DFT results

formula & space group & system & theory & lowest zone-centre optic mode frequency (negative when imaginary) [cm⁻¹] \\
\hline
D022 NbAl3 & I4/mmm & +2% uniaxial strain along [110] & PET-MAD-S 1.6 (machine-learned potential) & 186.6 \\
OsRe3 & Pm-3n, #223 & - & PET-OMat-S (machine-learned potential) & 71.30 \\